DFT results

Compound; System; Theory; (+1/0) CTL below the CBM [eV]
4H-SiC; Na(i); r²SCAN with HSE06 band edges; 0.05